- Nb<sub>2</sub>BS MAX phase: r2SCAN formation enthalpy -1.0 eV per atom
- Sb6S2Se2Te5 [C2/m]: rev-vdW-DF2 atomic volume 30 A^3/atom